Calculated properties

At the r2SCAN+rVV10 level, the orthorhombic perovskite SrNbO₃ (010)/α-Ga (111) interface shows a W_sep of 1.29 J m⁻², a shortest nearest-neighbour distance across the interface of 3.13 angstrom and a V_CPD of -2.01 eV.
At the r2SCAN+rVV10 level, I4/mcm TiSb2(101) on Cmcm TiSi2(001) shows a W_sep of 1.75 J m⁻², a shortest nearest-neighbour distance across the interface of 2.56 angstrom and a V_CPD of -0.23 eV.
According to r2SCAN+rVV10, the hexagonal TaB₂ (101̄1)/hexagonal NiAs (101̄0) interface has a W_sep of 1.94 J m⁻², a shortest nearest-neighbour distance across the interface of 2.04 angstrom and a V_CPD of -0.57 eV.
At the r2SCAN+rVV10 level, the matlockite-type CaHBr (001)/GaSe (0001) [P6₃/mmc] interface shows a W_sep of 0.184 J m⁻², a shortest nearest-neighbour distance across the interface of 3.67 angstrom and an interfacial dipole of -0.0145 eV.
At the r2SCAN+rVV10 level, the monoclinic Gd₃BiO₃ (001)/CrVO4-type InVO₄ (010) interface shows a W_sep of 1.64 J m⁻² and a shortest nearest-neighbour distance across the interface of 2.19 angstrom.
According to r2SCAN+rVV10, the orthorhombic WTe₂ (001)/face-centered cubic Al (111) interface has a W_sep of 0.44 J m⁻², a shortest nearest-neighbour distance across the interface of 3.10 angstrom and a V_CPD of 0.59 eV.
At the r2SCAN+rVV10 level, the InSe (0001) [P6̄m2]/orthorhombic LaAsTe (100) interface shows a W_sep of 0.493 J m⁻² and a shortest nearest-neighbour distance across the interface of 3.21 angstrom.
At the r2SCAN+rVV10 level, I4/mcm Zr2Si(211) on Fm-3m CaO(100), fit 2 (remark: this method failed a lab check: work of separation) shows a W_sep of 0.943 J m⁻².
At the r2SCAN+rVV10 level, Im-3m Li(110) on R-3m MgCN2(01-12), fit 2 (remark: this method failed a lab check: work of separation) shows a W_sep of 0.461 J m⁻².
According to r2SCAN+rVV10, R-3m CuAlO2(01-12) on P-4m2 InGaP2(100) [zincblende (110)] has a W_sep of 0.55 J m⁻², a shortest nearest-neighbour distance across the interface of 2.31 angstrom and an interfacial dipole of -0.28 eV.
According to r2SCAN+rVV10, Fm-3m PbS(100) on I-42d MgSiAs2(001) has a W_sep of 0.684 J m⁻², a shortest nearest-neighbour distance across the interface of 2.31 angstrom and an interfacial dipole of -1.49 eV.
At the r2SCAN+rVV10 level, the 3C-Ag (100)/monoclinic V₂Se₉ (110) interface (remark: this method failed a lab check: work of separation) shows a W_sep of 1.05 J m⁻².
At the r2SCAN+rVV10 level, Cmcm Pd3S(001) on I-42d CuBS2(110) (remark: this method failed a lab check: work of separation) shows a W_sep of 0.98 J m⁻².
At the r2SCAN+rVV10 level, P-3m1 BaMg2P2(10-11) on I-42d AgGaSe2(110), fit 2 shows a W_sep of 0.675 J m⁻², a shortest nearest-neighbour distance across the interface of 2.38 angstrom and an interfacial dipole of -2.00 eV.
According to r2SCAN+rVV10, I41/amd Sn(110) on P63/mmc Ru(10-11), fit 4 has a W_sep of 3.26 J m⁻², a shortest nearest-neighbour distance across the interface of 2.59 angstrom and a V_CPD of -0.471 eV.
At the r2SCAN+rVV10 level, RuAl(110) on KCl(110) (rock salt structure) (remark: this method failed a lab check: a work of adhesion's change between two substrates) shows a W_sep of 0.49 J m⁻², a work of adhesion (lesser of the work of separation and twice the metal surface energy) of 0.49 J m⁻² and an equilibrium wetting angle θ_eq of 145 degrees.
At the r2SCAN+rVV10 level, the rhombohedral MoS₂ (0001)/2H delafossite AgAlO₂ (101̄0) interface shows a W_sep of 0.422 J m⁻², a shortest nearest-neighbour distance across the interface of 2.97 angstrom and an interfacial dipole of 0.0430 eV.
At the r2SCAN+rVV10 level, CuPd(110) on Zr-ended ZrB2(0001) (aluminium diboride structure) shows a W_sep of 4.61 J m⁻², a work of adhesion (lesser of the work of separation and twice the metal surface energy) of 3.90 J m⁻², an equilibrium wetting angle θ_eq of 0 degrees and an interfacial separation of 2.34 angstrom.
According to r2SCAN+rVV10, the H-phase Ti₂AlN (0001)/rhombohedral CaCO₃ (0001) interface (remark: this method failed a lab check: work of separation) has a W_sep of 2.15 J m⁻².
According to r2SCAN+rVV10, Ta(110) on Sr-ended SrHfO3(010) (orthorhombic perovskite structure) (remark: this method failed a lab check: a work of adhesion's change between two substrates) has a W_sep of 1.38 J m⁻², a work of adhesion (lesser of the work of separation and twice the metal surface energy) of 1.38 J m⁻² and an equilibrium wetting angle θ_eq of 121 degrees.
According to r2SCAN+rVV10, the thortveitite-type In₂Si₂O₇ (110)/tetragonal TmOI (001) interface has a W_sep of 0.31 J m⁻², a shortest nearest-neighbour distance across the interface of 3.31 angstrom and an interfacial dipole of 0.33 eV.
According to r2SCAN+rVV10, the orthorhombic perovskite YScO₃ (001)/orthorhombic perovskite BaTiO₃ (010) interface has a W_sep of 2.75 J m⁻², a shortest nearest-neighbour distance across the interface of 2.04 angstrom and an interfacial dipole of 0.269 eV.
At the r2SCAN+rVV10 level, the orthorhombic Sr₂In₂O₅ (100)/cubic GaSb (100) interface shows a W_sep of 2.78 J m⁻², a shortest nearest-neighbour distance across the interface of 1.81 angstrom and an interfacial dipole of -0.49 eV.
According to r2SCAN+rVV10, the cubic KCl (100)/cubic SnTe (100) interface, lattice match 2 has a W_sep of 0.236 J m⁻², a shortest nearest-neighbour distance across the interface of 3.18 angstrom and an interfacial dipole of -0.531 eV.
According to r2SCAN+rVV10, Cmcm Y3Ge4(001) on P63/m Si3N4(10-10) (remark: this method failed a lab check: work of separation) has a W_sep of 2.26 J m⁻².
According to r2SCAN+rVV10, the KC₃H₃O₃ bilayer has a work of separation W_sep of 0.219 J m⁻², an interlayer sliding stiffness of 9.0 GPa/nm and an interlayer gap between outermost atomic planes of 0.047 angstrom.
At the r2SCAN+rVV10 level, the hexagonal Sr (0001)/hexagonal Ru (0001) interface, lattice match 2 shows a W_sep of 2.51 J m⁻², a shortest nearest-neighbour distance across the interface of 2.92 angstrom and a V_CPD of -2.20 eV.
At the r2SCAN+rVV10 level, the tetragonal TiAl (110)/cubic SrTiO₃ (100) interface (remark: this method failed a lab check: work of separation) shows a W_sep of 2.44 J m⁻².
According to r2SCAN+rVV10, the hexagonal GaN (112̄0)/anosovite-type Ta₃N₅ (110) interface has a W_sep of 1.67 J m⁻², a shortest nearest-neighbour distance across the interface of 1.93 angstrom and an interfacial dipole of 0.542 eV.
According to r2SCAN+rVV10, NiAl(110) on NaCl(001) (rock salt structure) (remark: this method failed a lab check: a work of adhesion's change between two substrates) has a W_sep of 0.270 J m⁻², a work of adhesion (lesser of the work of separation and twice the metal surface energy) of 0.272 J m⁻² and an equilibrium wetting angle θ_eq of 150 degrees.
According to r2SCAN+rVV10, the cubic Ba₃SnO (110)/β-Li₃Sb (110) interface (remark: this method failed a lab check: work of separation) has a W_sep of 0.527 J m⁻².
At the r2SCAN+rVV10 level, Im-3m Mo(110) on Pmmn Cu3Ge(100) shows a W_sep of 3.73 J m⁻², a shortest nearest-neighbour distance across the interface of 2.48 angstrom and a V_CPD of -0.24 eV.